Computed values

Compound  Symmetry  Functional  Result
NbSeBr  P-4m2  r2SCAN+rVV10  density 5.86 g/cm3; signed distance to the hull of all other phases (positive above) 20 meV per atom; cohesive energy per atom 4.74 eV per atom
AlIr₄Fe₃  No. 164  r²SCAN  density 14.89 g/cm3; signed distance to the hull of all other phases (positive above) 3 meV per atom; cohesive energy per atom 6.17 eV per atom; DOS at the Fermi level 0.29 per eV per atom